First-principles data

Cs5RuO4F2 in #38 by HSE06 -> magnitude of the largest Ru magnetic moment within atomic spheres 0.47 Bohr magnetons
HfNbZn in Amm2 by r²SCAN -> 44 component of the elastic stiffness tensor in Voigt notation 1.5 GPa, 55 component of the elastic stiffness tensor in Voigt notation 80.5 GPa, 66 component of the elastic stiffness tensor in Voigt notation 72.8 GPa
ε-InSe, Cr_Se (site 1 of 2), 1-in-16 replacement by PBEsol+DMFT -> max. long-lived d moment (PM state) 4.608 Bohr magnetons, largest instantaneous d-electron local moment 4.655 Bohr magnetons
amorphous SiBaON (34.4 at.% Si, 6.1 at.% Ba, 28.6 at.% O and 30.9 at.% N) by r²SCAN+rVV10 (remark: a learned potential made the glass) -> ε∞ 3.09, εs 8.08